Computed values

crystal; system; theory; remark; result; experiment
TaB2 on 6H-SiC(0001); -; r²SCAN with HSE06 band edges; this method failed its lab check; "φ_Bn -0.02 eV; φ_Bp 2.93 eV"; -
Nb (100) [Im-3m] contact on BaTiF6 (10-10) [R-3m]; -; r²SCAN+rVV10 with HSE06 band edges; this method failed a lab check: a barrier's change between two metals on one substrate; "φ_Bn 0.53 eV; φ_Bp 6.11 eV"; -
ScAl3 (100) [Pm-3m] contact on HfSe3 (001) [P21/m]; -; r²SCAN+rVV10 with HSE06 band edges; this method failed a lab check: a barrier's change between two metals on one substrate; "φ_Bn 0.123 eV; φ_Bp 0.703 eV"; -
Zr(0001) on Li2O(110) (antifluorite structure); -; r²SCAN+rVV10 with HSE06 band edges; -; φ_Bn 2.43 eV; -
TaNi2 contact to Si (110); -; r²SCAN with HSE06 band edges; this method failed its lab check; "φ_Bn 0.46 eV; φ_Bp 0.66 eV"; -
P6422 TaSi2(0001) on Pnnm FeP2(010); -; r²SCAN+rVV10 with HSE06 band edges; this method failed a lab check: a barrier's change between two metals on one substrate; "φ_Bn 0.28 eV; φ_Bp 1.33 eV"; -
Li on CdTe(110); -; r²SCAN with HSE06 band edges; "this method failed a lab check: a barrier's change between two contacts on one III–V crystal; this method failed a lab check: a barrier's change between two nitrides or other such compounds on Si or Ge"; "φ_Bn -0.638 eV; φ_Bp 1.88 eV"; -
a-Ta0.8Si0.2O2.06N0.23 on top of 4H-SiC; -; r²SCAN with hybrid band edges; "a learned potential made the glass; this method failed a lab check: barrier for electrons"; conduction-band offset ΔE_c (insulator minus the semiconductor) 0.196 eV; -
ZnGa2O4 (001) (spinel structure)/Pd (001) interface; -; r²SCAN+rVV10 with HSE06 band edges; -; φ_Bn 1.80 eV; -
Pd2B (101) [Pnnm] contact on MgO (100) [Fm-3m], lattice match 2; -; r²SCAN+rVV10 with HSE06 band edges; this method failed a lab check: a barrier's change between two metals on one substrate; "φ_Bn 4.21 eV; φ_Bp 2.49 eV"; -
TaS2–monolayer MoSe2 interface; -; r²SCAN+rVV10 with HSE06 band edges; this method failed a lab check: a barrier's change between two contacts, against spectra; "φ_Bn 1.761 eV; φ_Bp 0.044 eV"; -
a-Hf0.8La0.2O1.9 on top of Ge; -; r²SCAN with hybrid band edges, after melting in r²SCAN; this method failed its lab check; "conduction-band offset ΔE_c (insulator minus the semiconductor) 2.827 eV; valence-band offset ΔE_v (barrier for holes from the semiconductor into the insulator) 2.778 eV"; -
F_i at the C54-TiSi2(111)/Si(001) interface; 1.12×10¹⁴ per cm²; r2SCAN; "another sort of site lies lower; an idealized interface; this method failed its lab check"; "n-type Schottky barrier height 0.37 eV; SBH for holes 0.41 eV"; -
Zr2Si contact to ZnO (0001); -; r²SCAN with HSE06 band edges; this method failed its lab check; "φ_Bn -0.39 eV; φ_Bp 2.89 eV"; -
ZnO (10−10) (wurtzite structure)/Ir (111) interface; -; r²SCAN+rVV10 with HSE06 band edges; -; φ_Bn 0.559 eV; Ir on ZnO: Schottky barrier for electrons = 0.64 eV ((000-1) face, low-defect crystal, remote oxygen plasma, air-exposed, ideality factor 1.36, I-V)
Co (111) [Fm-3m] contact on Ge2Sb2Te5 (0001) [P-3m1]; -; r²SCAN+rVV10 with HSE06 band edges; this method failed a lab check: a barrier's change between two metals on one substrate; "φ_Bn -0.07 eV; φ_Bp 0.40 eV"; -
ScPd3 contact to AlN (000-1); -; r²SCAN with HSE06 band edges; this method failed its lab check; "φ_Bn 2.31 eV; φ_Bp 3.30 eV"; -
a-B2O3 on top of SiGe3; -; r²SCAN with hybrid band edges; "a learned potential made the glass; this method failed its lab check"; "conduction-band offset ΔE_c (insulator minus the semiconductor) 4.46 eV; valence-band offset ΔE_v (barrier for holes from the semiconductor into the insulator) 5.106 eV"; -
NbN (100) [Fm-3m] contact on CuI (110) [F-43m]; -; r²SCAN+rVV10 with HSE06 band edges; this method failed a lab check: a barrier's change between two metals on one substrate; "φ_Bn 1.03 eV; φ_Bp 1.53 eV"; -
Cu contact to GaAs (110); -; r²SCAN with HSE06 band edges; "this method failed a lab check: a barrier's change between two contacts on one III–V crystal; this method failed a lab check: a barrier's change between two nitrides or other such compounds on Si or Ge"; "φ_Bn 0.592 eV; φ_Bp 0.634 eV"; Cu on GaAs: Schottky barrier for electrons = 0.85 eV (single crystal, (100) face, n-type, clean surface, I/V), Schottky barrier for holes = 0.45 eV (p-type, I-V)
MoO2 (10-1) [P21/c] contact on MgTe (10-10) [P63mc]; -; r²SCAN+rVV10 with HSE06 band edges; this method failed a lab check: a barrier's change between two metals on one substrate; "φ_Bn 2.41 eV; φ_Bp 0.700 eV"; -
NdZn (111) [Pm-3m] contact on Ca2Pt3O8 (0001) [R-3m]; -; r²SCAN+rVV10 with HSE06 band edges; "this method failed a lab check: a barrier's change between two metals on one substrate; 4f levels left out"; "φ_Bn 1.05 eV; φ_Bp 1.91 eV"; -
NbPt2 contact to ZnO (0001); -; r²SCAN with HSE06 band edges; this method failed its lab check; "φ_Bn -0.80 eV; φ_Bp 3.30 eV"; -
RhO2 on AlGaSb2(110); -; r²SCAN with HSE06 band edges; this method failed its lab check; "φ_Bn 1.02 eV; φ_Bp -0.17 eV"; -